First-principles data

Crystal; Symmetry; Functional; Result
tetragonal zirconia; -; a symmetry test for piezoelectricity; "largest harvesting figure e31,f²/ε 0.0 GPa; hydrostatic piezoelectric coefficient 0.0 pC/N; largest piezoelectric shear coefficient 0.0 pC/N; largest coupling of a shear thickness vibration 0.0 %"
monoclinic Zn2(NH2)F3; P2_1/m, no. 11; a symmetry test for piezoelectricity; "largest harvesting figure e31,f²/ε 0.0 GPa; hydrostatic piezoelectric coefficient 0.0 pC/N; largest piezoelectric shear coefficient 0.0 pC/N; largest coupling of a shear thickness vibration 0.0 %"
rhombohedral NaAsF6; R-3; a symmetry test for piezoelectricity; "largest harvesting figure e31,f²/ε 0.0 GPa; hydrostatic piezoelectric coefficient 0.0 pC/N; largest piezoelectric shear coefficient 0.0 pC/N; largest coupling of a shear thickness vibration 0.0 %"
LuIn8P9S36; I-4; r2SCAN+rVV10; largest harvesting figure e31,f²/ε 2.4 GPa
rhombohedral KSr2IO6; R-3, no. 148; a symmetry test for piezoelectricity; "largest harvesting figure e31,f²/ε 0.0 GPa; hydrostatic piezoelectric coefficient 0.0 pC/N; largest piezoelectric shear coefficient 0.0 pC/N; largest coupling of a shear thickness vibration 0.0 %"
cubic Cs2NaSbF6; Fm-3m, no. 225; a symmetry test for piezoelectricity; "largest harvesting figure e31,f²/ε 0.0 GPa; hydrostatic piezoelectric coefficient 0.0 pC/N; largest piezoelectric shear coefficient 0.0 pC/N; largest coupling of a shear thickness vibration 0.0 %"